1. Mo₈W₃Nb (Cmmm): r²SCAN width of the hyperbolic region 0.00 eV, absorptive part ε2 of the interband dielectric function averaged from 800 to 2500 nm 24
2. MoTi₂Mg (P4/mmm): r²SCAN imaginary part of the interband dielectric function at 0.5 eV 67, imaginary part of the interband dielectric function at 0.75 eV 21, imaginary part of the interband dielectric function at 1 eV 27, imaginary part of the interband dielectric function at 1.25 eV 40, imaginary part of the interband dielectric function at 1.5 eV 32, imaginary part of the interband dielectric function at 2 eV 22
3. ScGeIO6 (P312): WC (remark: doubtful: it relaxed to a cell whose proportions differ from the given one's by over 8%) formation energy from the elements -1.58 eV/atom
4. Li2Mg3MnO6 (C2/m): r2SCAN+U Weiss temperature 5.4 K
5. Pt₄PdNi₅ (P4/mmm): HSE calculated electronic band gap 0.00 eV
6. In₄RhCa (Pmma): HSE06 + SOC intrinsic Seebeck coefficient along the c axis at 300 K 0 μV K⁻¹, intrinsic Seebeck coefficient along the c axis at 600 K -1 μV K⁻¹, intrinsic Seebeck coefficient along the c axis at 900 K -1 μV K⁻¹
7. V₃Sn₂Fe₃Li₄O₁₆ (P1): r2SCAN+U occupation n_3d per V atom 3.0, VBM-referenced center of mass of the occupied V 3d partial DOS -3.40 eV, occupation n_2p per O atom 5.1, VBM-referenced center of mass of the occupied O 2p partial DOS -4.01 eV
8. MnNiCa₃O₆ (R3̄c), at 600 kelvin: r2SCAN+U frequency at 50% cumulative lattice thermal conductivity for 100 nm grains 94 1/cm, frequency at 90% cumulative lattice thermal conductivity for 100 nm grains 326 1/cm
9. InBa₂O₃F (P4/nmm): r²SCAN bulk modulus K 91 GPa
10. monoclinic HfO₂, indium–vacancy pair moving on the hafnium sublattice, q=-5: RPA+ on HSE06's orbitals (remark: The guest and the vacancy have formal charges of one sign, so they may repel, and be kept together only by the definition; this method missed its lab check) migration energy barrier in the [0 0 1] direction 3.00 eV
11. C₆H₈ClCuN₂ (C2/c): HSE calculated 1L band gap 2.58 eV
12. ordered Cs₀.₅RbNa₁.₅Bi (R3̄m): PBEsol+D3(BJ) lowest zone-center optical phonon frequency (negative if imaginary) 27.75 1/cm
13. Sr3Pt8Ga (R3m): r²SCAN Fermi-level DOS including spin-orbit effects 0.38 per eV per atom
14. NbOIBrCl (C2): r2SCAN+rVV10 conduction-band effective mass 6.90 m0
15. PtTa₅ (Cmmm): EAM (force field) lowest zone-center optical phonon frequency (negative if imaginary) 69.09 1/cm
16. Pb₄O₈BP (P2₁/c), nitrogen-for-oxygen substitution, Wyck. 4e, frac. coords [0.21, 0.72, 0.16]: r2SCAN with HSE06 band edges (remark: further charges may be stable) ε(+1/+3) − Ev 0.86 eV, Ec − ε(+1/+3) 3.05 eV, ε(0/+1) − Ev 1.03 eV, donor ionization energy (0/+1) 2.88 eV, acceptor ionization energy (-1/0) 1.24 eV, Ec − ε(-1/0) 2.67 eV
17. CaNaP (F4̄3m): PET-OMat-S+D3(BJ) (machine-learned potential) lowest zone-center optical phonon frequency (negative if imaginary) 204.9 1/cm
18. Cd₃Co₂Ni (P4/mmm): GGA-PBEsol magnetic moment per atom 0.31 μB/atom
19. YLiCs₂F₆ (Fm3̄m): r2SCAN shifted to the HSE06 gap direct absorption edge (α = 10 μm⁻¹) 9.97 eV, optical absorption coefficient for vertical transitions at a wavelength of 589 nm 0.00 per μm, η_max of an ideal 0.5 μm thick solar cell (direct transitions only) 0.0 %
20. Zn₆S₃Se₂Te (P3m1), +0.75% isotropic strain within the (0001) plane: r²SCAN lowest zone-center optical phonon frequency (negative if imaginary) 32.81 1/cm
21. PtPdTeO₆ (P3̄1c): r²SCAN calculated electronic band gap 1.25 eV
22. Ba8As5Br (I-4): r2SCAN+rVV10 conduction-band effective mass 0.61 m0
23. RhNaTe₂ (R3̄m): HSE calculated Eg (direct) 1.343 eV, orientationally averaged effective hole mass (harmonic average) 0.466 m0
24. InHf₃C (Cmcm): r²SCAN 450 nm reflectance 43 %, 550 nm reflectance 46 %, 633 nm reflectance 47 %, 650 nm reflectance 46 %